First-principles data

crystal & symmetry & functional & result \\
\hline
tetragonal HoAs$_{2}$O$_{4}$Cl & P4/mmm, #123 & PBEsol & unit cell volume (8 atoms) 108.6 Å³ \\
hexagonal CaRuAs & P$\bar{6}$m2, #187 & rMS-RPBEl & conventional cell volume 65.56 Å³; number of atoms in the cell 3 \\
tetragonal YPt$_{2}$Ag & I4/mmm, #139 & r²SCAN & cell volume 144.9 Å³; number of formula units Z 2 \\
V2Rh3Ge & Cmmm & r²SCAN & unit cell volume (Z = 4) 328.3 Å³ \\
rhombohedral diiron triselenide & R$\bar{3}$c, #167 & PBEsol & conventional cell volume (hexagonal axes) 469.4 Å³; number of formula units Z 6 \\
cubic nickel & Fm$\bar{3}$m, #225 & PBE+D2 & cell volume 41.41 Å³; number of atoms in the cell 4 \\
tetragonal Ca$_{3}$MgCuAg & I4/mmm, #139 & BEEF-vdW & unit cell volume (24 atoms) 656.0 Å³ \\
CoPtNi2Si4 & I4mm & PBEsol & conventional cell volume 190.8 Å³; number of atoms in the cell 16; volume per atom 11.92 Å³ \\